First-principles data

crystal & symmetry & system & method & calculated band gap [eV] & experimental value \\
\hline
LaCe(AsO$_4$)$_2$ & I$\bar{4}$m2, No. 119 & - & r²SCAN+U & 1.9 & - \\
HgCl$_2$ & Pnma, No. 62 & on the r2SCAN+rVV10 structure & HSE & 4.1 & band gap = 4.4 eV \\
Cu$_3$PSe$_2$S$_2$ & Pmn2$_1$, No. 31 & - & HSE & 1.6 & - \\
NbZnCu$_4$ & F$\bar{4}$3m, No. 216 & - & optB86b-vdW & 0.0 & - \\
AlSiTe$_3$ & C2/m, No. 12 & - & rev-vdW-DF2 & 1.0 & - \\
Ni4TiGeO8 & F-43m & - & HSE & 4.2 & - \\
Au$_3$Sn$_2$Ge$_2$ & C2/m, No. 12 & - & r²SCAN & 0.0 & - \\
Y3RuIn3Ge2 & P-62m & (10-10) surface, 12.5 Å film & r²SCAN & 0.0 & - \\
SnTe$_2$ & P$\bar{3}$m1, No. 164 & - & r²SCAN+rVV10 & 0.0 & - \\
Ta$_2$W$_3$Mn & R$\bar{3}$m, No. 166 & - & AM05 & 0.0 & - \\
C$_{21}$H$_{15}$F$_2$NO & P2$_1$, No. 4 & - & HSE & 3.9 & - \\
Y$_7$LuC$_3$N & R3m, No. 160 & - & r²SCAN & 0.0 & - \\
ordered Zr$_{0.5}$Ti$_{0.5}$SnC$_2$ & P3m1, No. 156 & - & r²SCAN & 1.3 & - \\
Na$_2$CaSnSTe$_3$ & Cm, No. 8 & +3% biaxial strain in the (100) plane & B3LYP & 2.0 & - \\
Mg2Pb2SnS5 & R3m & +2.4% uniaxial strain along [0001] & HSE & 0.6 & - \\